First-principles data

Pt₅Ba₂Si (#107) by r2SCAN -> NN Pt–Si separation 2.36 Å, NN Ba–Pt separation 3.00 Å
Ni₂Co (#71), Mgᵢ defect by r2SCAN (remark: with one Co atom pushed out of its site, with the framework broken) -> binding energy of a single interstitial Mg atom -4.39 eV
La2Ir5Cu5 (Pmmm) by r2SCAN -> volume-normalised absorption cross-section of a small spherical particle in water over 400–700 nm 15 μm²/μm³, volume-normalised absorption cross-section of a small spherical particle in water over 700–1350 nm 3.7 μm²/μm³
Ca3TeS2 (P-3m1) by r2SCAN+rVV10 -> mean Ca Bader volume 13.7 Å3, mean Te Bader volume 44.0 Å3, mean S Bader volume 34.3 Å3
ZrMgBa₂Se₅ (#36) by r2SCAN+rVV10 -> volume 28.4 Å³/atom
Ce₂LiHO₃ (#71) by r2SCAN -> calculated band gap 0.08 eV
Sn₂Rh₂FeTi₂ (#115) by r2SCAN -> ρ 8.35 g/cm^3, formation energy ΔEcp relative to the most competing phases 16 meV per atom, crystal binding energy relative to isolated atoms 5.08 eV per atom, N(EF) 0.53 per eV per atom
Ba2TaO4 (I4/mmm) by r2SCAN -> interband ε2 at 3 eV 0.48, interband ε2 at 5 eV 1.4
amorphous Si₀.₉Tm₀.₁O₁.₉₅ on a 4H-SiC substrate by r2SCAN with hybrid band edges (remark: a learned potential made the glass; this method failed a lab check: barrier for electrons; 4f levels left out) -> ΔEc (insulator relative to the semiconductor) 2.744 eV
PtNi₇Si₈ (#2), at T = 600 K by r2SCAN (remark: metallic, and in good metals electrons carry most of the heat; the lattice part leaves out scattering by electrons, so may be too high) -> a-axis lattice thermal conductivity of a single 100 nm grain 2.0 W m-1 K-1, phonon thermal conductivity in the b direction inside one 100 nm grain 2.1 W m-1 K-1, intragrain lattice thermal conductivity along c for a grain size of 100 nm 1.9 W m-1 K-1
Na2Al2OSe3 (C2) by r2SCAN -> enthalpy of formation -1.59 eV per atom
ordered Cs₀.₅Rb₁.₅AgBi (#6) by r2SCAN+rVV10 -> distance to the convex hull 4 meV per atom, crystal binding energy relative to isolated atoms 2.23 eV per atom, ρ 5.37 g/cm^3, E_form (SOC) -0.383 eV per atom